Computed values

Task: estimate the DFT-r2SCAN result for Ca4AuBi (P2_1/m, No. 11).
Answer: field gradient Vzz (Bi) -14.3 ×10²¹ V/m², field gradient's asymmetry (Bi) 0.46, quadrupole coupling size (Bi) 145 MHz and highest NQR line (Bi) 23.8 MHz

Task: estimate the DFT-r2SCAN result for Y5Ru2Bi (I4/mcm, No. 140).
Answer: field gradient Vzz (Ru) -6.93 ×10²¹ V/m², field gradient's asymmetry (Ru) 0.48, quadrupole coupling size (Ru) 77.1 MHz, highest NQR line (Ru) 22.2 MHz, field gradient Vzz (Bi) 0.77 ×10²¹ V/m² and field gradient's asymmetry (Bi) 0.00